Simulation summary

compound	space group	method	electronic heat capacity coefficient γ [mJ/(mol K²)]
Nb₂PtAu	I4/mmm, tetragonal	PBEsol+DMFT	6.860